- orthorhombic Er2GaTe (Cmcm): r2SCAN cell volume V 407.7 Å³, number of formula units Z 4
- monoclinic NSe2Br3 (P21/m): r²SCAN+D4 unit cell volume 338.6 Å³, number of atoms in the cell 12
- SrGa2TiO6 (C2/c): r2SCAN unit cell volume (40 atoms) 559.6 Å³, volume per atom 13.99 Å³
- Y2NBi (P4/nmm): r2SCAN volume of the conventional unit cell (8 atoms) 187.3 Å³
- monoclinic TiO2 (C2/m): r²SCAN+U volume of the unit cell 198.4 Å³, number of atoms in the cell 18
- tetragonal CsRbF2 (P4/mmm): LDA unit cell volume 90.92 Å³, number of formula units Z 1
- Na2InScSe4 (I-4): HSE06 (remark: doubtful: it relaxed to a cell whose proportions differ from the given one's by over 8%) cell volume (16 atoms) 491.5 Å³
- tetragonal PdSi (P4/nmm): r2SCAN unit cell volume (4 atoms) 56.89 Å³
- tetragonal SiHfO4 (P4/nbm): SevenNet-l3i5 (machine-learned potential) volume of the conventional unit cell (Z = 2) 117.8 Å³
- orthorhombic TaMoN2 (Pmm2): PET-OMat-S (machine-learned potential) unit cell volume (4 atoms) 42.26 Å³
- orthorhombic Ti4OsCu (Cmmm): HSE06+D3 conventional cell volume 171.8 Å³, number of formula units Z 2
- rhombohedral Pb5SiC2 (R3m): LDA unit cell volume (hexagonal axes, Z = 3) 557.9 Å³
- CsAu2AsS4 (I222): r²SCAN+rVV10 cell volume V 446.1 Å³, number of atoms in the cell 16, volume per atom 27.88 Å³
- orthorhombic ZnGa2SiN4 (Pmn21): r2SCAN unit cell volume 173.4 Å³, number of formula units Z 2
- Mg4Pt3In (P4/mmm): PET-OMat-S (machine-learned potential) unit-cell volume (Z = 1) 138.0 Å³, volume per atom 17.25 Å³
- rhombohedral CsLuS2 (R-3m): PBEsol+U conventional cell volume (hexagonal axes, 12 atoms) 321.8 Å³
- Sn8SSe3Te4 (R-3m): PET-MAD-S 1.6 (machine-learned potential) unit cell volume (hexagonal axes, 48 atoms) 1419 Å³, volume per atom 29.56 Å³
- trigonal Y3Sc2GaN6 (P3m1): PBEsol cell volume (Z = 1) 149.1 Å³, volume per atom 12.42 Å³
- tetragonal SrCu2SiP (I4mm): r2SCAN cell volume (Z = 2) 168.6 Å³, volume per atom 16.86 Å³
- orthorhombic SiS2 (Pna21): PBEsol conventional cell volume (12 atoms) 257.5 Å³, volume per atom 21.46 Å³
- UO2F2 (R-3m): r²SCAN+D3(BJ) volume of the conventional unit cell (hexagonal axes) 235.9 Å³, number of formula units Z 3, volume per atom 15.73 Å³
- orthorhombic ordered Hf0.125Zr0.125Ti0.75N (Amm2): revPBE unit-cell volume 334.8 Å³, number of atoms in the cell 32
- rhombohedral YGa2AlO6 (R3): MACE-MPA-0+D3(BJ) (machine-learned potential) volume of the conventional unit cell (hexagonal axes) 310.5 Å³, number of formula units Z 3, volume per atom 10.35 Å³
- Sr2BiPuO6 (C2/m): r²SCAN+U cell volume (Z = 2) 318.8 Å³, volume per atom 15.94 Å³